Calculated properties

At the r2SCAN meta-GGA level, orthorhombic HfGe$_{3}$ [Imma, No. 74] shows a unit cell volume (Z = 24) of 1824 Å³.

At the r2SCAN meta-GGA level, SrY2Ag2 [P4/mbm] shows a unit cell volume (10 atoms) of 284.6 Å³.

At the r2SCAN meta-GGA level, CsCl-type RuV shows a unit cell volume of 26.90 Å³ and a number of atoms in the cell of 2.

At the r2SCAN meta-GGA level, monoclinic NiPt$_{3}$Si$_{4}$ [Cm, No. 8] shows a unit cell volume (Z = 4) of 457.7 Å³.

At the GGA-PBEsol level, tetragonal Pt$_{8}$Ru [I4/mmm, No. 139] (remark: doubtful: the cells may be in different spin or electronic states, so their differences needn't come from the stated change) shows a unit cell volume of 266.9 Å³ and a number of formula units Z of 2.

At the PBE+U level, orthorhombic NiLu$_{3}$O$_{6}$ [Cmc2$_{1}$, No. 36] shows a unit cell volume (Z = 4) of 499.2 Å³.

According to r2SCAN meta-GGA, triclinic ScO$_{2}$ (scandium dioxide) [P$\bar{1}$, No. 2] has a unit cell volume of 98.51 Å³ and a number of atoms in the cell of 9.

According to r2SCAN meta-GGA, monoclinic Sc$_{6}$S$_{5}$ [C2/m, No. 12] has a unit cell volume of 410.6 Å³ and a number of formula units Z of 2.

At the r2SCAN meta-GGA level, orthorhombic Al$_{6}$Ag$_{5}$ [Immm, No. 71] shows a unit cell volume of 375.5 Å³ and a number of formula units Z of 2.

According to MACE-MPA-0 (machine-learned potential), rhombohedral MgBaS$_{2}$O$_{8}$ [R$\bar{3}$, No. 148] has a unit cell volume (hexagonal axes, Z = 3) of 476.8 Å³.

According to r2SCAN meta-GGA, cubic Li$_{3}$TaO$_{4}$ (trilithium tantalate) [I$\bar{4}$3m, No. 217] (remark: doubtful: the cell isn't fully relaxed) has a unit cell volume of 593.2 Å³, a number of atoms in the cell of 64 and a volume per atom of 9.268 Å³.

According to r²SCAN+rVV10, hexagonal Nb$_{3}$Hg$_{4}$S$_{6}$ [P$\bar{6}$2m, No. 189] has a unit cell volume (Z = 1) of 260.5 Å³.

At the MACE-MPA-0 (machine-learned potential) level, tetragonal Zn$_{4}$Na$_{4}$SiCSe$_{2}$ [I4mm, No. 107] shows a unit cell volume of 493.8 Å³ and a number of formula units Z of 2.

According to MEAM (force field), L11 CoPt [R$\bar{3}$m, No. 166] has a unit cell volume (hexagonal axes, 6 atoms) of 81.72 Å³ and a volume per atom of 13.62 Å³.

At the r²SCAN+rVV10 level, monoclinic TlK$_{5}$Cl$_{6}$ [C2/m, No. 12] shows a unit cell volume (Z = 2) of 735.1 Å³.

At the HSE06 hybrid DFT level, tetragonal Ga$_{2}$NiCoGe$_{2}$ [P$\bar{4}$m2, No. 115] shows a unit cell volume of 85.25 Å³, a number of atoms in the cell of 6 and a volume per atom of 14.21 Å³.